formula & symmetry & theory & Froehlich coupling parameter of the electron polaron & electron polaron binding energy Ep [meV] & polaron mass for electrons [m_e] & hole Fröhlich parameter αh & binding energy of the hole polaron [meV] & m* (hole polaron) [m_e] \\
\hline
PdSiS3 & C2/m & r²SCAN+rVV10 and r²SCAN & 0.235 & 13 & 0.61 & 0.389 & 22 & 1.9 \\